{"formula": "Ca3Ru2O7", "sg": "I4/mmm", "xc": "r2SCAN meta-GGA", "unit cell volume [Å³]": 294.0, "number of atoms in the cell": 24, "volume per atom [Å³]": 12.25}
{"formula": "Cu₃ScMg₂", "sg": "P4/mmm", "xc": "HSE12", "volume of the unit cell [Å³]": 98.86, "number of atoms in the cell": 6}
{"formula": "Ga₅Rh₃Mg₂", "sg": "C2/c", "xc": "r2SCAN meta-GGA", "unit-cell volume (Z = 4) [Å³]": 630.8}
{"formula": "TlCs₃F₄", "sg": "R3m", "xc": "SevenNet-l3i5 (machine-learned potential)", "unit cell volume (hexagonal axes, Z = 3) [Å³]": 683.2}
{"formula": "NbLi₂SbO₆", "sg": "R3̄", "xc": "r²SCANh", "volume of the unit cell (hexagonal axes) [Å³]": 311.7, "number of formula units Z": 3, "volume per atom [Å³]": 10.39}
{"formula": "IrGe", "sg": "Pnma", "xc": "DFT (PBEsol)", "volume of the conventional unit cell [Å³]": 123.5, "number of formula units Z": 4, "volume per atom [Å³]": 15.43}
{"formula": "Sn₂Hf₂O", "sg": "P4/mmm", "xc": "r2SCAN meta-GGA", "volume of the conventional unit cell (Z = 1) [Å³]": 97.33}
{"formula": "ZrSc₆Se₈", "sg": "Fm3̄m", "xc": "r2SCAN meta-GGA", "unit cell volume (Z = 4) [Å³]": 1280, "volume per atom [Å³]": 21.33}
{"formula": "SnPb₂Se₃", "sg": "C2/m", "xc": "r2SCAN meta-GGA", "cell volume (Z = 4) [Å³]": 690.7}
{"formula": "AgNi₂Sb", "sg": "Fm3̄m", "xc": "BEEF-vdW", "unit cell volume (16 atoms) [Å³]": 243.4, "volume per atom [Å³]": 15.21}
{"formula": "Nb₂NiTe₂O₁₀", "sg": "P1̄", "xc": "r²SCAN+U", "unit cell volume [Å³]": 191.1, "number of atoms in the cell": 15, "volume per atom [Å³]": 12.74}
{"formula": "MgSc₃C", "sg": "Pm3̄m", "xc": "vdW-DF-cx", "conventional cell volume [Å³]": 96.29, "number of atoms in the cell": 5}
{"formula": "AuAgTa", "sg": "P4/nmm", "xc": "r2SCAN meta-GGA", "unit cell volume [Å³]": 105.3, "number of formula units Z": 2}
{"formula": "Pd₆ScGe₂", "sg": "P6̄2m", "xc": "DFT (PBEsol)", "volume of the conventional unit cell (9 atoms) [Å³]": 135.6}
{"formula": "YBrCl₆", "sg": "C2/c", "xc": "r²SCAN+rVV10", "conventional cell volume [Å³]": 958.7, "number of atoms in the cell": 32, "volume per atom [Å³]": 29.96}
{"formula": "Co₄WTi", "sg": "F4̄3m", "xc": "DFT (PBE)", "cell volume V (24 atoms) [Å³]": 290.1}
{"formula": "α-cristobalite GeO₂", "xc": "DFT-LDA", "cell volume V (12 atoms) [Å³]": 164.4}
{"formula": "Ca2PbO4", "sg": "Fmmm", "xc": "r2SCAN meta-GGA", "unit cell volume (28 atoms) [Å³]": 424.9}
{"formula": "MoZr₂HfF₁₂", "sg": "R3̄m", "xc": "PET-OMat-S (machine-learned potential)", "unit cell volume (hexagonal axes) [Å³]": 934.2, "number of formula units Z": 3}
{"formula": "γ-AlTi", "xc": "DFT (PBE)", "unit-cell volume (2 atoms) [Å³]": 32.45, "volume per atom [Å³]": 16.22}
{"formula": "LiYO2", "sg": "P-4n2", "xc": "r2SCAN meta-GGA", "unit cell volume [Å³]": 97.60, "number of atoms in the cell": 8}
{"formula": "MgLa₄", "sg": "R3̄m", "xc": "r2SCAN meta-GGA", "cell volume V (hexagonal axes, Z = 3) [Å³]": 526.4, "volume per atom [Å³]": 35.09}
{"formula": "MnSi₂B₂O₈", "sg": "P3̄c1", "xc": "r²SCAN+U", "volume of the conventional unit cell (26 atoms) [Å³]": 262.3}
{"formula": "GaB3Sb4", "sg": "Pmm2", "xc": "DFT (PBEsol)", "volume of the unit cell (Z = 1) [Å³]": 160.8}